Computed values

Co₄AlLiSe₈ (F4̄3m, no. 216) by LDA → volume of the conventional unit cell (Z = 4) 997.2 Å³
Bi₂AuAgNa₄ (P6̄m2, no. 187) by r2SCAN+rVV10 → unit cell volume (Z = 1) 209.8 Å³